Calculated properties

Task: estimate the r2SCAN+rVV10 result for half-Heusler yttrium platinum bismuth.
Answer: average atomic basin volume of yttrium from Bader analysis 15.9 Å³, average atomic basin volume of platinum from Bader analysis 28.0 Å³ and average atomic basin volume of bismuth from Bader analysis 30.5 Å³